First-principles data

formula	symmetry	case	theory	remark	result
Pbam Pb3O4(110) on P63/mmc WSe2(0001)	-	-	r2SCAN+rVV10	-	W$_{sep}$ 0.34 J/m2; shortest distance across the interface 3.44 Å; interface dipole Δ -0.01 eV
triclinic (H$_3$O)C$_2$O$_2$Cl$_3$·5H$_2$O	P-1	-	r2SCAN	-	r2SCAN band gap without spin-orbit coupling 4.94 eV
orthorhombic O$_5$PTe	Pnma	-	HSE06	-	theoretical band-gap energy 0.00 eV
P4/nmm PaAs$_2$ (001) contact to Pm-3m ScF$_3$ (100)	-	-	r2SCAN+rVV10 with HSE06 band edges	this method failed a lab check: a barrier's change between two metals on one substrate	n-type Schottky barrier 2.59 eV; p-type Schottky barrier 6.20 eV
Y2Pd4Ga3	Cmce	-	r2SCAN	-	Ga 4p orbital occupancy per atom 2.3; occupied Ga 4p band center relative to the Fermi level -3.16 eV
monoclinic Li$_4$N$_6$Sn$_2$Sr$_3$	C2/m	-	r2SCAN	-	conduction-band effective mass at 9° from [10−1] 0.25 m_0; m$_e$* along b 0.27 m_0; conduction-band effective mass at 6° from [101] 0.34 m_0
monoclinic Ge$_5$Mo$_3$Si$_3$V	Pm	neutral missing Si atom (next to 2 Ge, 2 Mo and 2 V), relative to the pure elements, supercell of 24 atoms	HSE06	doubtful: it includes the strain energy of another functional's geometry	E$_{form}$ 3.83 eV
monoclinic Ag$_2$Al$_7$Zn$_3$	P2/m	-	r2SCAN	-	ρλ figure of merit along the worst transport axis 12.7 ×10⁻¹⁶ Ω m²
monoclinic Cl$_6$K$_2$MnPb	C2/m	-	r2SCAN+U+rVV10	-	electron mass 7° off the c-axis 0.85 m_0; m$_e$* along b 0.93 m_0; electron mass in a direction 7° away from the perpendicular to the b–c plane 3.9 m_0
hexagonal BO$_9$Tb$_3$W	P6$_3$	-	r2SCAN with HSE06 band edges	only lower bounds	depth of the n-type pinning level below E$_C$ 0.11 eV
trigonal CuTe$_2$Y	P3m1	-	r2SCAN+rVV10	-	ΔE$_{hull}$ 29 meV per atom; cohesive energy of the solid 4.42 eV/atom; mass density 6.10 g cm⁻³; formation energy per atom including spin-orbit coupling -1.039 eV/atom
orthorhombic BeMnHfO4	No. 62	-	r2SCAN+U	-	volume 11.2 Å³/atom
trigonal AgIrO$_6$Te	P-31c	T = 600 K	r2SCAN	-	third-order anharmonic force in classically sampled thermal configurations as a percent of the harmonic force 21; 4ph percentage of the scattering rate of heat-carrying modes 19; percentage contribution of tunneling to thermal conductivity 11
C14H19NO3S	P-1	-	r2SCAN+SOC	-	SOC-induced valence-band spin splitting 0.00 meV; valence-band spin-splitting coefficient α 0.00 eV Å; spin-orbit-induced spin splitting in the conduction band 0.00 meV; conduction-band spin-splitting coefficient α 0.00 eV Å
Mg8Zn2Ga	C2/m	-	r2SCAN	-	⟨V$_{Bader}$⟩(Mg) 9.0 Å³; ⟨V$_{Bader}$⟩(Zn) 49.0 Å³; ⟨V$_{Bader}$⟩(Ga) 50.0 Å³
orthorhombic CdMgTlZr	Pmmm	-	r2SCAN	-	absolute value of the nuclear quadrupole coupling constant of zirconium 5.28 MHz; highest NQR transition frequency for Zr 1.48 MHz; zz component of the Cd electric-field-gradient tensor in its principal axis system 10.7 ×10²¹ V/m²; electric field gradient asymmetry η at the cadmium nucleus 0.83; zz component of the Tl electric-field-gradient tensor in its principal axis system 36.1 ×10²¹ V/m²; electric field gradient asymmetry η at the thallium nucleus 0.37
DyNiBi	F-43m	interstitial H, in the growth that favours it most	r2SCAN with HSE06 band edges	further charges may be stable	formation energy (charge +1, Fermi level at VBM) 1.21 eV; formation energy (charge -1, Fermi level at VBM) 1.74 eV
monolayer PbFI stacked on monolayer ZrNBr	-	-	HSE06 with r2SCAN's spin-orbit shift	-	theoretical band gap E$_g$ of ZrNBr 2.58 eV; theoretical band gap E$_g$ of PbFI 2.77 eV
monoclinic GaO$_{48}$Si$_{22}$V	C2	-	r2SCAN	-	volume 12.8 Å³/atom
Mn2InTaO6	R3	at 600 K	r2SCAN+U	-	phonon thermal conductivity in the a direction inside one 100 nm grain 2.3 W/mK; intragrain lattice thermal conductivity along b for a grain size of 100 nm 2.3 W/mK; intragrain lattice thermal conductivity along c for a grain size of 100 nm 2.2 W/mK
monoclinic AgGe$_2$O$_7$Zr	C2	-	HSE06	-	theoretical band-gap energy 2.06 eV
tetragonal BaNiSn$_3$	I4mm	-	PBEsol+SOC	-	unscreened plasma frequency 4.0 eV; square root of the mean-square Fermi velocity 0.65 ×10⁶ m/s; N_↑(E$_F$) + N_↓(E$_F$) 0.36 per eV per atom; electron–phonon coupling constant λ 0.27; transport electron-phonon coupling constant 0.27; median phonon energy weighted by α_tr²F(ω)/ω 12 meV
orthorhombic CaO$_{11}$Si$_4$V	Pna2$_1$	-	r2SCAN+U and HSE06	-	high-frequency dielectric constant 2.29; ionic dielectric constant 2.28; RI 1.51; birefringence magnitude 0.018; electronic zero-frequency reflectivity R(0) 0.042; optical polarizability 18.7 Å³ per formula unit
monoclinic Ag$_2$PtY$_8$	C2/m	-	r2SCAN	-	ΔE$_{hull}$ 55 meV per atom; cohesive energy of the solid 4.38 eV/atom; mass density 6.16 g cm⁻³; formation energy per atom including spin-orbit coupling -0.344 eV/atom